In5Ba in P6/mmm by r2SCAN → mean Bader charge on barium atoms 1.20 e, mean Bader charge on indium atoms -0.24 e
BiGd6O12 in R-3, T/K = 300 by r2SCAN → median mean free path of heat carriers 45 nm, median speed of heat-carrying phonons 2.7 km s⁻¹, κ-weighted median phonon relaxation time 15 ps
3R beta-CuSCN in R3m by r2SCAN → rms vibrational amplitude of sulfur in the c direction at 298 K 0.098 Å, rms thermal displacement of S atoms normal to the c axis at 298 K 0.129 Å
Au2Pd3Ti in Cmmm by r2SCAN → bulk modulus K 177 GPa
CrTi2 in Cmcm, -1.5% biaxial strain parallel to (001), zero out-of-plane strain by PBEsol → lowest optical phonon frequency at Γ (imaginary shown as negative) 115.8 1/cm
AlGd3O in Pm-3m by r2SCAN → cell volume per atom 21.9 Å³/atom
MgAcSb2 in Pbcm, (001) facet by r2SCAN+rVV10 → specific surface energy 0.75 J m-2
Pd4Mg8Sr in I4/mmm by r2SCAN → absorptive part of the interband relative permittivity at 3 eV 5.6, absorptive part of the interband relative permittivity at 5 eV 3.5
Ag5Hf in P4/mmm by r2SCAN+SOC → cell volume per atom 17.9 Å³/atom
Rb3(B12H12)Cl in R-3m by r2SCAN → cell volume per atom 11.8 Å³/atom
Ti3O3N2 in Cm by r2SCAN → powder d_eff 16.1 pm/V, largest second-harmonic generation d coefficient for all-parallel polarisations 26.5 pm/V, Miller's ratio 0.049 pm/V
Ga2RhY6 in P-62m by r2SCAN → cell volume per atom 25.7 Å³/atom
Fr2GeAs2 in C2/c, neutral Ge-on-As antisite defect, 30 atoms per supercell, pure elements as reference by HSE06 (remark: doubtful: it includes the strain energy of another functional's geometry) → ΔEf 1.35 eV
wurtzite-stannite Cu2ZnGeS4 in Pmn21, Ir substituting for Zn, 1 in 4 by DSH → calculated widest gap in the density of states around EF 1.266 eV, calculated HOMO-LUMO energy gap ΔEHL 1.266 eV, net magnetic moment of the simulation cell (spin only) 1 μ_B, highest spin magnetic moment among all atomic sites 0.564 μ_B; vs lab value: undoped Cu2ZnGeS4 (wurtz-stannite, Pmn21): band gap = 2.25 eV (direct)
KCrAlH6 in P-6m2 by r2SCAN → minimum chromium–hydrogen bond distance d_min 1.68 Å, minimum aluminum–hydrogen bond distance d_min 1.81 Å, minimum potassium–hydrogen bond distance d_min 2.77 Å
In2Ra2O5 in Ima2, O vacancy, Wyckoff site 8c, atomic coordinates 0.01, 0.75, 0.25 by r2SCAN with HSE06 band edges (remark: further charges may be stable) → E(+/2+) - E_VBM 1.83 eV, E_CBM - E(+/2+) 0.06 eV